crystal & space group & theory & log moment slope with log volume & hydrostatic bulk modulus [GPa] \\
\hline
MgFe2 & P6_3/mmc, No. 194 & r2SCAN & 0.66 & 94.3 \\
FeP4O11 (iron(II) ultraphosphate) & P-1, No. 2 & r2SCAN+U & 0.00 & 30.6 \\